Simulation summary

| Formula | Symmetry | System | Method | Remark | Result | measured |
|---|---|---|---|---|---|---|
| MnGe$_{2}$O$_{6}$ | Pnnm | - | r²SCAN | - | largest atomic moment 2.47 μB; magnetisation 0.00 T; lead of parallel spins over the best other order -5 meV per magnetic atom | - |
| C$_{12}$H$_{12}$EuNaO$_{12}$ | C222$_{1}$ | - | r2SCAN+rVV10 shifted to the HSE06 gap | - | refractive index at 589 nm (along a) 1.69; refractive index at 589 nm (along b) 1.79; refractive index at 589 nm (along c) 1.58 | - |
| SrZrV$_{2}$O$_{8}$ | P-3m1 | n-type conduction | HSE06 + spin-orbit coupling | - | Seebeck coefficient at 300 K (doping 1e+18 per cm³) -578 μV/K; Seebeck coefficient at 300 K (doping 1e+19 per cm³) -382 μV/K; Seebeck coefficient at 300 K (doping 1e+20 per cm³) -203 μV/K; Seebeck coefficient at 300 K (doping 1e+21 per cm³) -74 μV/K | - |
| Ti$_{3}$Cr$_{2}$Si$_{3}$ | P6$_{3}$/mcm | - | r²SCAN | The state that began with all its spins parallel has lost its moments, and lies 21 meV per spin above this order in r2SCAN, which is far less than parallel spins do in the model. So its spins don't follow the model, and none of these values can be relied on | mean spins with what they induce (Cr) 0.90 μB | - |
| Tb$_{6}$NiBr$_{10}$ | P-1 | - | r2SCAN+rVV10 shifted to the HSE06 gap | - | refractive index at long wavelengths 2.68; electronic permittivity 7.19; refractive index at 589 nm 1.74; birefringence at long wavelengths 0.164; birefringence at 589 nm 0.246; onset of direct absorption at 1 per μm 0.90 eV | - |
| thortveitite-type Cu$_{2}$As$_{2}$O$_{7}$ | - | - | r2SCAN+U with independent particles and r2SCAN+U's gap, at 589 nm | - | birefringence at 589 nm, if that lies below the direct gap 0.277; refractive index at 589 nm, if that lies below the direct gap 2.10 | - |
| MgO | P4$_{2}$/mnm | - | GGA-PBEsol | - | lowest optical phonon at the zone centre (negative if imaginary) 103.5 cm⁻¹; mean lattice thermal conductivity at 300 K 71.03 W/(m K); lattice thermal conductivity across the c axis at 300 K 63.94 W/(m K); lattice thermal conductivity along the c axis at 300 K 85.19 W/(m K); mean lattice thermal conductivity at 300 K with a single isotope of each element 76.78 W/(m K) | MgO (Fm-3m): thermal conductivity 36 W/(m K) (approximate value), thermal conductivity 37.7 W/(m K) (298 K), thermal conductivity 38 W/(m K) (polycrystal, 311 K, spectroscopically pure) |
| Sc$_{3}$TeCl$_{7}$ | P3m1 | - | r2SCAN+rVV10 shifted to the HSE06 gap | - | refractive index at long wavelengths 2.01; electronic permittivity 4.05; refractive index at 589 nm 2.12; birefringence at long wavelengths 0.062; birefringence at 589 nm 0.091; Abbe number 10 | - |
| Sc$_{7}$AlN$_{8}$ | I4/mmm | - | GGA-PBEsol | - | shear modulus (Hill average) 164.9 GPa; Young's modulus (Hill average) 393.6 GPa; elastic constant C11 415.7 GPa; elastic constant C12 107.9 GPa; elastic constant C13 114.8 GPa; elastic constant C33 422.1 GPa | - |
| CsBiIn$_{2}$I$_{6}$ | R3 | - | r2SCAN+rVV10 | - | volume 47.1 Å³/atom | - |
| Zr3PdPt2In2Al | Amm2 | - | r²SCAN | - | elastic constant (C44) 73.4 GPa; elastic constant (C55) 84.3 GPa; elastic constant (C66) 83.9 GPa | - |
| Y$_{2}$RuGa | P4/mmm | - | r²SCAN | metallic, and in good metals electrons carry most of the heat | bulk over shear modulus 2.00; longitudinal sound speed 4.67 km/s; transverse sound speed 2.56 km/s; mean sound speed 2.85 km/s; Debye temperature 307 K; minimum lattice thermal conductivity 0.71 W/(m K) | - |
| RuCoCuAl | P4mm | - | GGA-PBEsol | - | magnetic moment 0.40 μB/atom | - |
| K$_{2}$Ag$_{2}$ThTe$_{4}$ | C2/m | - | r2SCAN+rVV10 | - | shear modulus 15.0 GPa; Young's modulus 38.4 GPa; Poisson ratio 0.28; density 5.93 g/cm³; hydrostatic bulk modulus 29.0 GPa; universal anisotropy index 0.44 | - |
| CuCo$_{4}$S$_{8}$ | F-43m | - | r²SCAN | - | shear modulus 28.4 GPa; Young's modulus 76.7 GPa; Poisson ratio 0.35; density 4.49 g/cm³; hydrostatic bulk modulus 85.7 GPa; universal anisotropy index 0.16 | - |
| AuCu3-type TmIn$_{3}$ (100) on an orthorhombic SrCO$_{3}$ (101) substrate | - | - | r2SCAN+rVV10 with HSE06 band edges | this method failed a lab check: a barrier's change between two metals on one substrate; 4f levels left out | electron barrier 1.18 eV; hole barrier 5.22 eV | - |
| Mg2Ga2Se2S3 | P-3m1 | holes | HSE06 + spin-orbit coupling | - | Seebeck coefficient at 300 K (doping 1e+18 per cm³) 606 μV/K; Seebeck coefficient at 300 K (doping 1e+19 per cm³) 411 μV/K; Seebeck coefficient at 300 K (doping 1e+20 per cm³) 234 μV/K; Seebeck coefficient at 300 K (doping 1e+21 per cm³) 66 μV/K | - |
| Fe$_{2}$PtAl$_{3}$ | P4/mmm | uniaxial [100] strain of +1% | SOGGA | - | magnetic moment 0.09 μB/atom | - |
| Au$_{2}$ZrAl | P4/mmm | - | GGA-PBEsol | - | resistivity at 300 K 18.4 μΩ cm | - |
| RbTlZrBr$_{6}$ | P-31c | - | r2SCAN+rVV10 | - | quadrupole coupling size (Br) 95.2 MHz; highest NQR line (Br) 50.0 MHz | - |
| HfZr$_{2}$Pd$_{4}$P$_{4}$ | Pm | - | r²SCAN | - | plasma frequency 1.17 eV; rms Fermi velocity 2.89 ×10⁵ m/s; resistivity times mean free path 113 ×10⁻¹⁶ Ω m²; lowest plasma frequency 0.95 eV; highest plasma frequency 1.37 eV; resistivity times mean free path along best axis 94.6 ×10⁻¹⁶ Ω m² | - |
| C28H26CuN4O10 | P-1 | - | r2SCAN+rVV10 | - | volume 9.7 Å³/atom | - |
| Tl$_{2}$VSCl$_{5}$ | I4mm | biaxial ε$_{∥}$ = +3%, (001) plane | HSE | - | lattice constant a 7.093 Å; lattice constant c 9.766 Å; density 4.522 g/cm³; mean distance to the nearest neighbour 2.534 Å; shortest distance from Cl to its first shell of neighbours 2.311 Å; longest distance from Cl to its first shell of neighbours 2.502 Å | - |
| Ni$_{3}$RuSb$_{3}$ | Cmcm | - | r2SCAN+rVV10 | - | magnetic moment 0.00 μB/atom | - |
| Sr$_{2}$Pd$_{3}$PtSb$_{4}$ | P-4m2 | - | r²SCAN | - | reflectance (450 nm) 32 %; reflectance (550 nm) 45 %; reflectance (633 nm) 58 %; reflectance (650 nm) 59 % | - |
| Ti$_{4}$WRu$_{3}$ | I4/mmm | - | HSE | doubtful: it includes the strain energy of another functional's geometry | formation energy -0.67 eV/atom | - |
| LaBS3 | Pna21 | - | r²SCAN | - | quadrupole coupling size (B) 2.44 MHz; highest NQR line (B) 1.22 MHz | - |
| ScTiCu4ZnGa | P4/mmm | - | r²SCAN | - | reflectance (450 nm) 38 %; reflectance (550 nm) 40 %; reflectance (633 nm) 46 %; reflectance (650 nm) 48 % | - |
| Mg5Ag | Cm | - | r²SCAN | - | unscreened plasma energy of free electrons 6.72 eV; least unscreened plasma energy over polarisations 6.33 eV; lowest plasmon 10.59 eV; plasmonic quality −ε1/ε2 at 633 nm 2.2; sunlight absorbed by an opaque piece 15 %; daylight through a 10 nm film 20 % | - |
| LaCu2In2 | C2/m | start: PBEsol | G0W0 from PBEsol | - | quasiparticle weight Z at the Fermi level by G0W0 from PBEsol 0.71; narrowing of the bands at the Fermi level by G0W0 from PBEsol -20 %; occupied bandwidth by G0W0 from PBEsol 9.03 eV | - |
| Dy2CdTe4 | Fd-3m | - | r2SCAN+rVV10 | - | shear modulus 14 GPa; Young's modulus 39 GPa | - |
| ThVO$_{4}$Br | C2/m | - | r²SCAN | - | theoretical band gap 2.09 eV | - |